First-principles data

Ta<sub>2</sub>W<sub>3</sub> [R-3m]
functional: GGA-PBEsol
intrinsic resistivity at 300 K: 4.9 μΩ·cm
observed: Ta0.4W0.6 (alloy, Im-3m): resistivity = 22.5 μΩ cm (polycrystal, powder metallurgy, read from smoothed curve)

LiThSb<sub>2</sub> [P4/nmm]
functional: GGA-PBEsol
intrinsic resistivity at 300 K: 21.4 μΩ·cm

CsCu<sub>4</sub>P<sub>2</sub> [Cmmm]
functional: GGA-PBEsol
intrinsic resistivity at 300 K: 23.8 μΩ·cm

Pt2HgZn [P4/mmm]
functional: GGA-PBEsol
intrinsic resistivity at 300 K: 4.2 μΩ·cm

BaGaH [R-3m]
functional: GGA-PBEsol
intrinsic resistivity at 300 K: 57.6 μΩ·cm

L12 ScIn<sub>3</sub>, in the unit cell of YIn<sub>3</sub>
functional: r²SCAN
intrinsic resistivity at 300 K: 20.0 μΩ·cm

β′-MgAg, at 10 GPa
functional: GGA-PBEsol
intrinsic resistivity at 300 K: 2.8 μΩ·cm
observed: MgAg (Pm-3m) at ambient pressure: resistivity = 4.873 μΩ cm

rock-salt titanium carbide
functional: r²SCAN
intrinsic resistivity at 300 K: 11.8 μΩ·cm
observed: resistivity = 52 μΩ cm (NaCl type, 298 K)

tungsten (W), under biaxial strain of +2% in the (111) plane, other dimensions fixed
functional: GGA-PBEsol
intrinsic resistivity at 300 K: 6.2 μΩ·cm
observed: unstrained W (body-centered cubic, Im-3m): resistivity = 5.5 μΩ cm

alpha-Ta2C [P-3m1], -1.2% biaxial strain in the (0001) plane
functional: r²SCAN
intrinsic resistivity at 300 K: 13.9 μΩ·cm
observed: unstrained Ta2C (P-3m1): resistivity = 49 μΩ cm (293 K)

rock-salt yttrium monosulfide [Fm-3m], +1.6% (001) biaxial strain
functional: r²SCAN
intrinsic resistivity at 300 K: 34.0 μΩ·cm

CuAl<sub>5</sub> [P2/m], in the unit cell of AgAl<sub>5</sub>
functional: GGA-PBEsol
intrinsic resistivity at 300 K: 7.9 μΩ·cm